Compound	Symmetry	Theory	Anisotropic Migdal–Eliashberg critical temperature T$_{c}$ calculated with r²SCAN [K]
cubic Cu2 In1 Pa1	Fm$\bar{3}$m, No. 225	anisotropic Eliashberg theory in r2SCAN	0.0
orthorhombic Ga3 Pt1 Y4	Imm2, No. 44	anisotropic Eliashberg theory in r2SCAN	0.3
tetragonal Cu1 La1 Si3	I4mm, No. 107	anisotropic Eliashberg theory in r2SCAN	4.7